Crystal & Space group & Theory & Bulk modulus K [GPa] \\
\hline
Ga$_3$PdIr$_2$ & No. 123 & PET-OMat-S (machine-learned potential) & 177 \\